Calculated properties

TiMoH4 (P4/mmm) | DFT (r2SCAN) | volume of the conventional unit cell (Z = 1) 42.48 Å³ | volume per atom 7.080 Å³